DFT results

Compound & Symmetry & Functional & Result \\
\hline
tricopper silicide & I4/mmm & r2SCAN & absorptive part of the interband relative permittivity at 0.5 eV 54; absorptive part of the interband relative permittivity at 0.75 eV 37; absorptive part of the interband relative permittivity at 1 eV 30; absorptive part of the interband relative permittivity at 1.25 eV 32; absorptive part of the interband relative permittivity at 1.5 eV 19; absorptive part of the interband relative permittivity at 2 eV 8.2 \\
intermetallic PtCu2Au8 & C2/m & r2SCAN & absorptive part of the interband relative permittivity at 0.5 eV 46; absorptive part of the interband relative permittivity at 0.75 eV 15; absorptive part of the interband relative permittivity at 1 eV 8.1; absorptive part of the interband relative permittivity at 1.25 eV 7.7; absorptive part of the interband relative permittivity at 1.5 eV 9.1; absorptive part of the interband relative permittivity at 2 eV 11 \\
intermetallic Ni2Zn11 & I-43m & r2SCAN & absorptive part of the interband relative permittivity at 3 eV 21; absorptive part of the interband relative permittivity at 5 eV 5.2 \\
Nb10Ge6B & P-31m & r2SCAN & absorptive part of the interband relative permittivity at 3 eV 16; absorptive part of the interband relative permittivity at 5 eV 14 \\